First-principles data

| Compound | Symmetry | Theory | Result |
|---|---|---|---|
| ZnSnF6 | R-3 | r2SCAN meta-GGA | STH binding energy 1.14 eV |
| Zr4O6(OH)4·H2O | C2/c | r²SCAN+rVV10 | STH binding energy 1.31 eV; ε_STH − ε_VBM 2.83 eV; O-site self-trapped hole (STH) level above the valence band edge 2.83 eV |